Within DFT (r2SCAN), KPtGe [Pnma] is found to have an average volume per atom of 21 Å^3/atom.
Within r²SCAN, 4H-SiC with aluminum doping of 10^17.5 cm⁻³ for a growth temperature of 1400 °C and an anion share of 1 is found to have a log₁₀ of the valence-band hole concentration in cm⁻³ of 17.09 and a supersaturation in energy terms of -1.35 eV.
Within DFT (r2SCAN), a sheet of ZrTe2 is found to have an electronic density of states near the Fermi level (within about 0.2 eV) of 0.286 states/eV per atom.
Within a learned potential, which relaxed it where DFT didn't, Lu3Ni3B2H [P-62m] is found to have a volume V from ML-potential-only geometry optimization of 14.41 Å^3/atom, an E_form (relaxed and evaluated with an ML potential) of -0.334 eV/atom and an E_hull (ML potential only, no DFT relaxation) of 293 meV/atom.
zinc-blende GaSb [F-43m] (+2% uniaxial strain along [001]) was studied in SevenNet-l3i5+D3(BJ) (machine-learned potential), where its strain energy Es equals 1.149 meV/atom and its uniaxial stress σ (positive in tension) equals 0.680 GPa.
Within DFT-PBEsol, Na [Im-3m] (+2.25% shear strain between [110] and [001]) is found to have an electronic density of states near the Fermi level (within about 0.2 eV) of 0.459 states/eV per atom, a mean Fermi velocity ⟨vF⟩ of 10.70 10⁵ m/s, a direction-averaged Drude plasma frequency of 6.039 eV, a product of resistivity and electron mean free path, averaged over directions of 13.93 10⁻¹⁶ Ω m², a strain energy Es of 0.144 meV/atom and a shear stress of 0.089 GPa. When unstrained Na (bcc, Im-3m) is measured, the plasma energy is 5.71 eV (optical).
Within DFT (r2SCAN), Ra2BaPt2 [R-3m] is found to have a total magnetic moment per atom of 0.0 μB per atom.
Within DFT-PBE, Ba2ZrTiO6 [Fm-3m] (remark: doubtful) is found to have a low-frequency dielectric constant of 269.
Within r²SCAN+rVV10, KMn2Cd2P3 [R3m] is found to have a total magnetic moment per atom of 0.0 μB per atom.
MnGa4O8 [C2/m] was studied in r²SCAN+U fit to orders, where its magnon bandwidth from energy mapping equals 32 meV, its Curie–Weiss temperature ΘCW from exchange parameters fitted to magnetic orderings equals 94 K and its magnon stiffness by total-energy mapping analysis equals 12 meV Å².
LuBiAl2O6 [R3] (+2.4% (0001) biaxial strain) was studied in DFT-PBEsol, where its theoretical direct gap Eg,dir equals 2.623 eV.
Within DFT-PBE, Gd2Pt17 [P-6m2] is found to have a total magnetic moment per atom of 0.7 μB per atom.